DFT results

| crystal | symmetry | theory | remark | result |
|---|---|---|---|---|
| Sr2CoPt3Si4 | P-4m2 | WC | another spin order may be lower | total magnetization 0.89 μB per formula unit |
| HgBeS2 | I-42d | HSE06+D3 | - | total magnetic moment per formula unit 0.00 μB |
| VNiB | Cmcm | r2SCAN meta-GGA | - | net magnetisation per formula unit 0.00 μB |
| As2SeS2 | P21/c | r²SCAN+rVV10 | - | net magnetic moment 0.00 μB/formula unit |
| Cu2ZnSiTe4 | I-4 | r2SCAN meta-GGA | - | net magnetic moment 0.00 μB per formula unit |
| Ca3SiBr2 | Immm | r²SCAN+rVV10 | - | magnetic moment 0.00 μB/formula unit |
| Li2Ag2ScTe4 | P-3m1 | optB86b-vdW | - | magnetic moment 0.00 μB/formula unit |
| ZrCrGe | P-62m | r2SCAN meta-GGA | - | magnetic moment 2.08 μB/formula unit |